{"compound": "Ca2Fe(CN)6", "space_group": "P-31m", "method": "r²SCAN+rVV10", "volumetric mass density [g/cm^3]": 2.10, "energy above the lowest-energy combination of other phases [meV per atom]": 158, "atomisation energy per atom [eV/atom]": 6.06}
{"compound": "La9Mn2I8", "space_group": "P-3m1", "method": "DFT (PBE)", "volumetric mass density [g/cm^3]": 6.58, "energy above the lowest-energy combination of other phases [meV per atom]": 15, "atomisation energy per atom [eV/atom]": 3.86, "DOS(E_F) [per eV per atom]": 0.56}
{"compound": "MoO3·H2O", "space_group": "Cmc21", "method": "r²SCAN+rVV10", "volumetric mass density [g/cm^3]": 3.58, "energy above the lowest-energy combination of other phases [meV per atom]": 24, "atomisation energy per atom [eV/atom]": 4.79, "observed": "H2MoO4 (phase not stated): density 3.112 g/cm³"}
{"compound": "TiTc", "space_group": "Pm-3m", "method": "r2SCAN meta-GGA", "volumetric mass density [g/cm^3]": 8.20, "atomisation energy per atom [eV/atom]": 6.00, "DOS(E_F) [per eV per atom]": 0.79}
{"compound": "EuIF", "space_group": "Pnma", "method": "r²SCAN+rVV10", "volumetric mass density [g/cm^3]": 6.23, "energy above the lowest-energy combination of other phases [meV per atom]": 50, "atomisation energy per atom [eV/atom]": 4.60}
{"compound": "CsMnCrTe2", "space_group": "I-4m2", "method": "r²SCAN+rVV10", "volumetric mass density [g/cm^3]": 5.34, "energy above the lowest-energy combination of other phases [meV per atom]": 11, "atomisation energy per atom [eV/atom]": 3.38}
{"compound": "NaLi2TaS4", "space_group": "I-42m", "method": "r2SCAN meta-GGA", "volumetric mass density [g/cm^3]": 3.08, "energy above the lowest-energy combination of other phases [meV per atom]": 23, "atomisation energy per atom [eV/atom]": 4.35}
{"compound": "BeB4", "space_group": "Pnma", "method": "DFT (PBE)", "volumetric mass density [g/cm^3]": 2.09, "energy above the lowest-energy combination of other phases [meV per atom]": 102, "atomisation energy per atom [eV/atom]": 5.65, "DOS(E_F) [per eV per atom]": 0.04, "observed": "BeB4 (tetragonal): density 2.57 g/cm³ (300 K, pycnometric)"}
{"compound": "La2ZnSb", "space_group": "Fm-3m", "method": "r²SCAN+rVV10", "volumetric mass density [g/cm^3]": 6.85, "atomisation energy per atom [eV/atom]": 3.96, "DOS(E_F) [per eV per atom]": 0.681}
{"compound": "Pb2Mn2O5", "space_group": "Pnma", "method": "r²SCAN+U", "volumetric mass density [g/cm^3]": 8.32, "energy above the lowest-energy combination of other phases [meV per atom]": 50}
{"compound": "ZnTe", "space_group": "F-43m", "method": "DFT (PBEsol)", "volumetric mass density [g/cm^3]": 5.747, "average distance from each atom to its closest neighbor [angstrom]": 2.626, "lattice parameter a [angstrom]": 6.064, "average of the 4 shortest interatomic distances from the Zn site [angstrom]": 2.626, "observed": "density 5.636 g/cm³ (cubic, single crystal, 298 K), a = 6.1 Å (cubic)"}
{"compound": "Ca2Ru3Rh3B4", "space_group": "P6/mmm", "method": "DFT (PBEsol)", "volumetric mass density [g/cm^3]": 7.92, "DOS(E_F) [per eV per atom]": 0.66}